{"compound": "CuSO4", "space_group": "Pnma", "method": "PBE+D3", "unit cell volume (Z = 4) [Å³]": 279.4}
{"compound": "Ag2BeO2", "space_group": "Ibam", "method": "r2SCAN", "cell volume V [Å³]": 300.0, "number of atoms in the cell": 20, "volume per atom [Å³]": 15.00}
{"compound": "Ga2Al2As3Sb", "space_group": "Fmm2", "method": "LDA", "conventional cell volume [Å³]": 756.3, "number of atoms in the cell": 32}
{"compound": "Fe2Cr2O9", "space_group": "C2/m", "method": "r2SCAN+U+rVV10", "cell volume V (26 atoms) [Å³]": 388.2}